Formula & Space group & System & Functional & Remark & Result \\
\hline
DyMn2Si2 & I4/mmm & - & r2SCAN & - & states at the Fermi level 0.38 per eV per atom \\
Cr2NiIr & P4/mmm & - & r2SCAN & - & interband ε2 (0.5 eV) 60; interband ε2 (0.75 eV) 42; interband ε2 (1 eV) 38; interband ε2 (1.25 eV) 38; interband ε2 (1.5 eV) 36; interband ε2 (2 eV) 34 \\
Mn2CuGa4 & I4/mmm & - & r2SCAN & - & unscreened plasma energy of free electrons 5.65 eV; least unscreened plasma energy over polarisations 5.58 eV; lowest plasmon 14.93 eV; plasmonic quality −ε1/ε2 at 633 nm 0.07; sunlight absorbed by an opaque piece 38 %; daylight through a 10 nm film 28 % \\
La3Co2TlSn6 & Cmmm & - & r2SCAN+rVV10 & the magnetic order is undecided & largest atomic moment 0.76 μB; magnetisation 0.06 T; size of the spin polarisation at Fermi level 20 %; lead of parallel spins over the best other order 3 meV per magnetic atom \\
Zn$_3$V$_4$P$_6$O$_{24}$(010) slab & #2 & top layer O (out of VO$_3$), then VO$_2$ (out of VO$_3$) and P, from the bulk band edges & r2SCAN+U & - & surface ionization energy 6.20 eV \\
In$_2$SrTe$_2$Se$_2$ & #66 & - & r2SCAN+rVV10 & - & energy above hull 40 meV/atom; cohesive energy 3.54 eV/atom; density 5.31 g/cm³; formation energy with spin-orbit coupling -1.013 eV/atom \\
Sn$_4$Ga$_5$In & #123 & - & r2SCAN & - & states at the Fermi level per eV per atom of its element (In 5s) 0.13; states at the Fermi level per eV per atom of its element (In 5p) 0.28; states at the Fermi level per eV per atom of its element (Ga 4s) 0.11; states at the Fermi level per eV per atom of its element (Ga 4p) 0.31; states at the Fermi level per eV per atom of its element (Sn 5s) 0.087; states at the Fermi level per eV per atom of its element (Sn 5p) 0.39 \\
Na2Pd(OH)6 & P-3 & - & r2SCAN+rVV10 & - & computed least direct gap 2.48 eV \\
BiAlSe2 & R-3m & - & r2SCAN+rVV10 & - & field gradient's asymmetry (Se) 0.00 \\
Mg$_4$SeTe$_3$ & #121 & (001) biaxial strain, ε = +0.8% & rMGGAC & - & computed smallest direct gap 3.460 eV \\
RbBO2 & R-3c & at 300 K & r2SCAN & - & isochoric heat capacity 1.70 MJ/(m³ K); cubic forces at classical thermal displacements percent of harmonic 15 \\
Ru (ruthenium) & - & - & r2SCAN & - & colour CIELAB (L*) 88; colour CIELAB (a*) -3; colour CIELAB (b*) -2; colour CIELAB (C*) 3 \\
CoNi3 & Pmmm & - & r2SCAN & - & nearest neighbours (Co–Co) 2.44 Å; nearest neighbours (Ni–Ni) 2.44 Å \\
Zr$_6$C$_3$O$_2$N & #12 & - & r2SCAN & - & resistivity times mean free path along worst axis 23.2 ×10⁻¹⁶ Ω m² \\
Ba2Au4Zn3Al & P-4m2 & - & r2SCAN & - & bulk modulus 66 GPa \\
CeTe$_3$ (cerium tritelluride) & #63 & - & r2SCAN+rVV10 & - & mean Bader charge (Ce) 1.64 e; mean Bader charge (Te) -0.55 e \\